DFT (PBEsol) run on trigonal CaMn2Sb2 [#164] finished: cell volume = 120.1 Å³, number of formula units Z = 1